| Formula | Symmetry | System | Method | Remark | Result |
|---|---|---|---|---|---|
| TlAgScBr6 (thallium silver scandium bromide) | #5 | - | r2SCAN+rVV10 | - | NN Sc–Br separation 2.58 angstrom; NN Ag–Br separation 2.62 angstrom; NN Tl–Br separation 3.16 angstrom |
| La6AsSe3S2 | #12 | - | r2SCAN+rVV10 | - | V_zz at the As nucleus -0.78 ×10²¹ V/m²; η_Q(As) 0.93; As quadrupolar coupling magnitude 5.87 MHz; frequency of the uppermost As NQR line 3.33 MHz; V_zz at the S nucleus -0.36 ×10²¹ V/m²; η_Q(S) 0.51 |
| Co4(C2O4)(PO4)2·2H2O | #14 | - | r2SCAN+U+rVV10 | - | energy offset ΔE to the next same-spin valence band 0.00 eV |
| GaAlSb2 | I-42d | - | r2SCAN+rVV10 | - | frequency-pressure slope of the highest phonon mode 7.0 cm-1/GPa; Grüneisen parameter of the highest-frequency mode 1.23; minimum mode Grüneisen parameter for frequencies at or above 50 cm-1 -1.8; bulk modulus B 57 GPa |
| Ni4TiGeO8 | #216 | - | HSE06 | - | electronic part of the relative permittivity (ε_el) 4.41; optical index n 2.10; double refraction 0.000; sub-bandgap reflectance 0.126; high-frequency polarizability α_∞ 18.1 Å³ per formula unit |
| Ca4NiO6 (calcium nickel oxide) | #167 | at a temperature of 600 K | r2SCAN+U | - | median mean free path (MFP) of heat-conducting phonons 6.8 nm; median v_g of heat-carrying phonons 3.8 km/s; median lifetime of the phonons responsible for heat conduction 1.8 ps |
| intermetallic Pd2Al13 | #2 | - | r²SCAN | - | elastic constant C11 164 GPa; elastic constant C12 80.7 GPa; elastic constant C13 72.4 GPa; elastic constant C22 166 GPa; elastic constant C23 70.6 GPa; elastic constant C33 185 GPa |
| Y3Ag/SiO2 interface | - | - | r2SCAN with HSE06 band edges | a learned potential made the glass; doubtful | E_F − E_v at the interface 5.94 eV |